Br on Se's site in YSeF [P21/m] (site 2e at 0.16 0.25 0.99, in the growth that favours it most) was studied in r2SCAN with HSE06 band edges (remark: further charges may be stable), where its formation energy with Fermi level at valence band top (charge +1) equals -1.83 eV.